{"formula": "Sc3RuCu2", "sg": "Cmmm", "xc": "r2SCAN", "imaginary dielectric function ε2 (interband only) at 3 eV": 9.2, "imaginary dielectric function ε2 (interband only) at 5 eV": 9.8}
{"formula": "Ca2MgPd2", "sg": "No. 15", "xc": "r2SCAN", "imaginary dielectric function ε2 (interband only) at 3 eV": 6.1, "imaginary dielectric function ε2 (interband only) at 5 eV": 3.6}
{"formula": "Ag2Cs3I7", "sg": "No. 139", "xc": "r²SCAN+rVV10", "imaginary dielectric function ε2 (interband only) at 3 eV": 0.67, "imaginary dielectric function ε2 (interband only) at 5 eV": 1.5}
{"formula": "Fe4VZr", "sg": "No. 216", "xc": "r2SCAN", "imaginary dielectric function ε2 (interband only) at 0.5 eV": 62, "imaginary dielectric function ε2 (interband only) at 0.75 eV": 47, "imaginary dielectric function ε2 (interband only) at 1 eV": 40, "imaginary dielectric function ε2 (interband only) at 1.25 eV": 38, "imaginary dielectric function ε2 (interband only) at 1.5 eV": 42, "imaginary dielectric function ε2 (interband only) at 2 eV": 27}
{"formula": "Co3Sc2Si4", "sg": "No. 64", "xc": "r2SCAN", "imaginary dielectric function ε2 (interband only) at 3 eV": 12, "imaginary dielectric function ε2 (interband only) at 5 eV": 11}
{"formula": "Ir4La3Sn4", "sg": "No. 217", "xc": "r2SCAN", "imaginary dielectric function ε2 (interband only) at 3 eV": 16, "imaginary dielectric function ε2 (interband only) at 5 eV": 9.2}
{"formula": "MoTaW2", "sg": "No. 44", "xc": "r2SCAN", "imaginary dielectric function ε2 (interband only) at 0.5 eV": 47, "imaginary dielectric function ε2 (interband only) at 0.75 eV": 35, "imaginary dielectric function ε2 (interband only) at 1 eV": 36, "imaginary dielectric function ε2 (interband only) at 1.25 eV": 34, "imaginary dielectric function ε2 (interband only) at 1.5 eV": 31, "imaginary dielectric function ε2 (interband only) at 2 eV": 24}
{"formula": "Al6PdSi4Y2", "sg": "No. 166", "xc": "r2SCAN", "imaginary dielectric function ε2 (interband only) at 0.5 eV": 16, "imaginary dielectric function ε2 (interband only) at 0.75 eV": 19, "imaginary dielectric function ε2 (interband only) at 1 eV": 24, "imaginary dielectric function ε2 (interband only) at 1.25 eV": 17, "imaginary dielectric function ε2 (interband only) at 1.5 eV": 16, "imaginary dielectric function ε2 (interband only) at 2 eV": 23}
{"formula": "BaAuAl", "sg": "P213", "xc": "r2SCAN", "imaginary dielectric function ε2 (interband only) at 0.5 eV": 32, "imaginary dielectric function ε2 (interband only) at 0.75 eV": 26, "imaginary dielectric function ε2 (interband only) at 1 eV": 29, "imaginary dielectric function ε2 (interband only) at 1.25 eV": 31, "imaginary dielectric function ε2 (interband only) at 1.5 eV": 29, "imaginary dielectric function ε2 (interband only) at 2 eV": 16}
{"formula": "Ba2Ag3Zn", "sg": "Fmmm", "xc": "r2SCAN", "imaginary dielectric function ε2 (interband only) at 0.5 eV": 34, "imaginary dielectric function ε2 (interband only) at 0.75 eV": 27, "imaginary dielectric function ε2 (interband only) at 1 eV": 24, "imaginary dielectric function ε2 (interband only) at 1.25 eV": 20, "imaginary dielectric function ε2 (interband only) at 1.5 eV": 19, "imaginary dielectric function ε2 (interband only) at 2 eV": 11}
{"formula": "PtCu3", "sg": "Pm-3m", "xc": "r2SCAN", "imaginary dielectric function ε2 (interband only) at 3 eV": 11, "imaginary dielectric function ε2 (interband only) at 5 eV": 5.0}
{"formula": "In5Ir2Sc4", "sg": "No. 10", "xc": "r2SCAN", "imaginary dielectric function ε2 (interband only) at 3 eV": 13, "imaginary dielectric function ε2 (interband only) at 5 eV": 8.5}
{"formula": "SrAt3", "sg": "P21/m", "xc": "r²SCAN+rVV10", "imaginary dielectric function ε2 (interband only) at 3 eV": 0.12, "imaginary dielectric function ε2 (interband only) at 5 eV": 3.6}
{"formula": "BaGeNi2", "sg": "No. 59", "xc": "r2SCAN", "imaginary dielectric function ε2 (interband only) at 3 eV": 8.5, "imaginary dielectric function ε2 (interband only) at 5 eV": 5.0}
{"formula": "Ca3Ga2Ge2", "sg": "No. 12", "xc": "r2SCAN", "imaginary dielectric function ε2 (interband only) at 3 eV": 13, "imaginary dielectric function ε2 (interband only) at 5 eV": 6.9}
{"formula": "V8Ru", "sg": "I4/mmm", "xc": "r2SCAN", "imaginary dielectric function ε2 (interband only) at 3 eV": 26, "imaginary dielectric function ε2 (interband only) at 5 eV": 9.4}
{"formula": "CuIn7Sr2", "sg": "No. 115", "xc": "r2SCAN", "imaginary dielectric function ε2 (interband only) at 3 eV": 14, "imaginary dielectric function ε2 (interband only) at 5 eV": 3.7}
{"formula": "AuGa4IrY2", "sg": "No. 38", "xc": "r2SCAN", "imaginary dielectric function ε2 (interband only) at 0.5 eV": 40, "imaginary dielectric function ε2 (interband only) at 0.75 eV": 25, "imaginary dielectric function ε2 (interband only) at 1 eV": 21, "imaginary dielectric function ε2 (interband only) at 1.25 eV": 21, "imaginary dielectric function ε2 (interband only) at 1.5 eV": 27, "imaginary dielectric function ε2 (interband only) at 2 eV": 22}
{"formula": "TaNb3V8", "sg": "P3m1", "xc": "r2SCAN", "imaginary dielectric function ε2 (interband only) at 3 eV": 20, "imaginary dielectric function ε2 (interband only) at 5 eV": 14}
{"formula": "Al3YZn", "sg": "No. 107", "xc": "r2SCAN", "imaginary dielectric function ε2 (interband only) at 0.5 eV": 72, "imaginary dielectric function ε2 (interband only) at 0.75 eV": 50, "imaginary dielectric function ε2 (interband only) at 1 eV": 33, "imaginary dielectric function ε2 (interband only) at 1.25 eV": 32, "imaginary dielectric function ε2 (interband only) at 1.5 eV": 32, "imaginary dielectric function ε2 (interband only) at 2 eV": 28}
{"formula": "CuPtY2", "sg": "No. 31", "xc": "r2SCAN", "imaginary dielectric function ε2 (interband only) at 3 eV": 9.8, "imaginary dielectric function ε2 (interband only) at 5 eV": 6.5}
{"formula": "Ag7Ge", "sg": "No. 225", "xc": "r2SCAN", "imaginary dielectric function ε2 (interband only) at 0.5 eV": 72, "imaginary dielectric function ε2 (interband only) at 0.75 eV": 79, "imaginary dielectric function ε2 (interband only) at 1 eV": 50, "imaginary dielectric function ε2 (interband only) at 1.25 eV": 29, "imaginary dielectric function ε2 (interband only) at 1.5 eV": 20, "imaginary dielectric function ε2 (interband only) at 2 eV": 8.5}
{"formula": "AlCaCu2Zn", "sg": "No. 44", "xc": "r2SCAN", "imaginary dielectric function ε2 (interband only) at 0.5 eV": 55, "imaginary dielectric function ε2 (interband only) at 0.75 eV": 47, "imaginary dielectric function ε2 (interband only) at 1 eV": 26, "imaginary dielectric function ε2 (interband only) at 1.25 eV": 30, "imaginary dielectric function ε2 (interband only) at 1.5 eV": 19, "imaginary dielectric function ε2 (interband only) at 2 eV": 11}
{"formula": "AuTi4N2S", "sg": "P-6m2", "xc": "r2SCAN", "imaginary dielectric function ε2 (interband only) at 0.5 eV": 38, "imaginary dielectric function ε2 (interband only) at 0.75 eV": 65, "imaginary dielectric function ε2 (interband only) at 1 eV": 44, "imaginary dielectric function ε2 (interband only) at 1.25 eV": 35, "imaginary dielectric function ε2 (interband only) at 1.5 eV": 28, "imaginary dielectric function ε2 (interband only) at 2 eV": 20}
{"formula": "MnTa", "sg": "No. 221", "xc": "r2SCAN", "imaginary dielectric function ε2 (interband only) at 3 eV": 30, "imaginary dielectric function ε2 (interband only) at 5 eV": 16}
{"formula": "CaLa2Mg6", "sg": "No. 191", "xc": "r2SCAN", "imaginary dielectric function ε2 (interband only) at 0.5 eV": 91, "imaginary dielectric function ε2 (interband only) at 0.75 eV": 65, "imaginary dielectric function ε2 (interband only) at 1 eV": 41, "imaginary dielectric function ε2 (interband only) at 1.25 eV": 25, "imaginary dielectric function ε2 (interband only) at 1.5 eV": 22, "imaginary dielectric function ε2 (interband only) at 2 eV": 17}
{"formula": "CaGa5La4", "sg": "No. 123", "xc": "r2SCAN", "imaginary dielectric function ε2 (interband only) at 0.5 eV": 35, "imaginary dielectric function ε2 (interband only) at 0.75 eV": 31, "imaginary dielectric function ε2 (interband only) at 1 eV": 39, "imaginary dielectric function ε2 (interband only) at 1.25 eV": 42, "imaginary dielectric function ε2 (interband only) at 1.5 eV": 35, "imaginary dielectric function ε2 (interband only) at 2 eV": 25}
{"formula": "IrRhV2", "sg": "No. 38", "xc": "r2SCAN", "imaginary dielectric function ε2 (interband only) at 3 eV": 36, "imaginary dielectric function ε2 (interband only) at 5 eV": 12}
{"formula": "Al2HfPd8", "sg": "No. 71", "xc": "r2SCAN", "imaginary dielectric function ε2 (interband only) at 0.5 eV": 59, "imaginary dielectric function ε2 (interband only) at 0.75 eV": 36, "imaginary dielectric function ε2 (interband only) at 1 eV": 28, "imaginary dielectric function ε2 (interband only) at 1.25 eV": 21, "imaginary dielectric function ε2 (interband only) at 1.5 eV": 26, "imaginary dielectric function ε2 (interband only) at 2 eV": 22}
{"formula": "Ni3Sn2", "sg": "No. 166", "xc": "r2SCAN", "imaginary dielectric function ε2 (interband only) at 3 eV": 9.2, "imaginary dielectric function ε2 (interband only) at 5 eV": 10}
{"formula": "In3NiSi2Y3", "sg": "No. 189", "xc": "r2SCAN", "imaginary dielectric function ε2 (interband only) at 0.5 eV": 20, "imaginary dielectric function ε2 (interband only) at 0.75 eV": 10, "imaginary dielectric function ε2 (interband only) at 1 eV": 18, "imaginary dielectric function ε2 (interband only) at 1.25 eV": 24, "imaginary dielectric function ε2 (interband only) at 1.5 eV": 27, "imaginary dielectric function ε2 (interband only) at 2 eV": 19}
{"formula": "Au5Li4", "sg": "No. 139", "xc": "r2SCAN", "imaginary dielectric function ε2 (interband only) at 3 eV": 6.2, "imaginary dielectric function ε2 (interband only) at 5 eV": 5.0}